DFT results

formula, space group, theory, elastic constant (C11) [GPa], elastic constant (C12) [GPa], elastic constant (C13) [GPa], elastic constant (C33) [GPa], elastic constant (C44) [GPa], elastic constant (C66) [GPa]
ScZrIr6, P4/mmm, r2SCAN meta-GGA, 391, 218, 220, 388, 196, 196
Zr4CoPt, I422, r2SCAN meta-GGA, 171, 147, 83.0, 164, 27.4, 12.5